Calculated properties

Calculations on Pb2(SeO4)F2 (C2/c) with r2SCAN yield a Fröhlich coupling constant α for electrons of 5.33, an electron polaron binding energy E_p of 205 meV, a hole Fröhlich coupling constant of 6.30 and a ⟨ħω_LO⟩ of 35 meV.

With r2SCAN, we obtain for Hf2Ni2AlSb (I-42d) an electron mass m* in the basal (ab) plane of 0.53 m_e and a conduction-band effective mass along c of 0.90 m_e.

Calculations on holes in In5GaF8 (I-4) with HSE06 with spin–orbit coupling yield a S (300 K, doping 1e+18 cm⁻³) of 757 μV K⁻¹, a S (300 K, doping 1e+19 cm⁻³) of 558 μV K⁻¹, a S (300 K, doping 1e+20 cm⁻³) of 361 μV K⁻¹ and a S (300 K, doping 1e+21 cm⁻³) of 168 μV K⁻¹.

Calculations on InSbS4 (P2/m) with r2SCAN with spin–orbit coupling yield a valence-band spin splitting Δ_v of 0.00 meV, a valence-band spin-splitting coefficient α of 0.00 eV Å, a conduction-band spin splitting Δ_c of 0.00 meV and a SOC-induced spin-splitting parameter α (conduction band) of 0.00 eV Å.